{"formula": "AlSbO4 (aluminium antimonate)", "sg": "Pnc2, #30", "xc": "DFT-r2SCAN", "switching barrier upper bound [meV/atom]": 209, "polar well depth upper bound [meV/atom]": 209, "ideal switching field upper bound [MV/cm]": 197, "non-polar reference's energy above the crystal [meV/atom]": 209}
{"formula": "KLiSi2O5", "sg": "P2_1, #4", "xc": "DFT-r2SCAN", "switching barrier upper bound [meV/atom]": 168, "polar well depth upper bound [meV/atom]": 159, "ideal switching field upper bound [MV/cm]": 82.4, "non-polar reference's energy above the crystal [meV/atom]": 161}